Computed values

γ-silver(I) tungstate (Fd-3m, cubic); r2SCAN; volume: 14.6 Å³/atom
GaO2Pd (R-3m, rhombohedral); r2SCAN; volume: 11.3 Å³/atom